Simulation summary

tetragonal CaHfN2 in I-42d / r²SCAN / conventional cell volume: 262.6 Å³ / number of atoms in the cell: 16 / volume per atom: 16.41 Å³